DFT results

r2SCAN+rVV10 gives the 57Fe Mössbauer parameters of C$_{10}$H$_{4}$Fe$_{2}$O$_{7}$S in P$\bar{1}$ a mean isomer shift against α-iron of -0.22 mm/s.